At the Boltzmann equation in PET-OMat, on a structure that the potential relaxed and DFT didn't level, K2Ni3Ge5O14 (P-1) (temperature: 300) shows a proportion of lattice thermal conductivity due to interband phonon tunnelling at room temperature (Boltzmann transport, machine-learned interatomic potential) of 35.38 %, a fractional four-phonon scattering rate Γ_4/Γ_tot of heat-carrying phonons at room temperature from the Boltzmann transport equation (BTE) using an ML interatomic potential of 11.7 %, a phonon MFP at 50% of cumulative κ_L at room temperature from the Boltzmann transport equation with an MLIP of 4.4 nm, an a-axis lattice thermal conductivity at room temperature (BTE, machine-learned potential) of 1.32 W/(m·K), a MLIP-BTE κ_l ∥ b at room temperature of 1.29 W/(m·K) and a κ_ph ∥ c (300 K, BTE, ML potential) of 1.42 W/(m·K).
At the r2SCAN+rVV10 level, amorphous Al51Ti49 oxide (remark: a learned potential made the glass; this method failed its lab check; its conductivities tend to be low) shows a k_AF (T = 300 K) of 1.34 W/(m·K) and a D_th at room temperature of 0.518 mm²/s.